compound & symmetry & functional & λ_dip (reflectance) [nm] & dip reflectance [%] \\
\hline
Ni2AuIn & I-4m2 & r2SCAN meta-GGA & 390 & 40 \\